{"formula": "Ca₃La₄O₉", "sg": "#146", "xc": "DFT-r2SCAN", "cell volume (hexagonal axes) [Å³]": 837.6, "number of atoms in the cell": 48}
{"formula": "Au3Ag7", "sg": "C2/m", "xc": "DFT-PBEsol", "cell volume (Z = 2) [Å³]": 334.5, "volume per atom [Å³]": 16.72}